When a substitutional S impurity at the Se site (S_Se) (site 1 of 3) in monoclinic As2Se3 (space group P2_1/c) (1 of 24 replaced) is calculated with HSE06+D3(BJ), the ΔE_sub is -0.25 eV. When a substitutional Zr impurity at the Nb site (Zr_Nb) in NbMoRu6 (space group P4/mmm) (1 of 4 replaced) is calculated with PET-OMat-S (machine-learned potential), the ΔE_sub is -0.22 eV. We ran r2SCAN+D3(BJ)-ATM on Zn substituting for Hg (site 1 of 2) in CuHg2BS4 (space group I-4) (1 in 8) and found that its ΔE_sub is -1.48 eV. When a substitutional Te impurity at the Sb site (Te_Sb) in In5AsSb4 (space group I-4) (1 of 12 replaced) is calculated with SevenNet-0 (machine-learned potential), the ΔE_sub is -0.45 eV. We ran r²SCAN on a substitutional Li impurity at the Cu site (Li_Cu) in TiCu3 (space group P6_3/mmc) (1 of 18 replaced) and found that its ΔE_sub is 0.37 eV. We ran r²SCAN on a substitutional Cd impurity at the In site (Cd_In) (site 2 of 4) in In4Au3SnBi (space group P3m1) (1 of 16 replaced) and found that its ΔE_sub is 0.06 eV. When a substitutional As impurity at the Zn site (As_Zn) in wurtzite ZnO (1 of 24 replaced) is calculated with AM05 (remark: doubtful: it includes the strain energy of another functional's geometry), the ΔE_sub is 2.86 eV. We ran r2SCAN+SOC on Lu substituting for Ta in Ta2GaC MAX phase (space group P63/mmc) (1 in 16) and found that its ΔE_sub is -0.34 eV. We ran rMS-RPBEl on a substitutional Pd impurity at the Pt site (Pd_Pt) (next to 4 Mo and 8 W) in W3Mo3Pt2 (space group P4mm) (1 of 8 replaced) (remark: doubtful: it includes the strain energy of another functional's geometry) and found that its ΔE_sub is 0.87 eV. We ran rMS-RPBEl on a substitutional P impurity at the Sn site (P_Sn) (next to 3 Ge and 1 Si) in Sn2Ge7Si7 (space group Pm) (1 of 4 replaced) (remark: doubtful: it includes the strain energy of another functional's geometry) and found that its ΔE_sub is 0.16 eV. When a substitutional Ag impurity at the Mg site (Ag_Mg) in MgHgTe2 (space group P3m1) (1 of 9 replaced) is calculated with r2SCAN-L (remark: doubtful: it includes the strain energy of another functional's geometry), the ΔE_sub is 2.37 eV. We ran r2SCAN+SOC on a substitutional Ir impurity at the Pt site (Ir_Pt) (4-fold site) in Pd3Pt2NiGe3 (space group Pm) (1 of 8 replaced) (remark: doubtful: it includes the strain energy of another functional's geometry) and found that its ΔE_sub is 0.55 eV.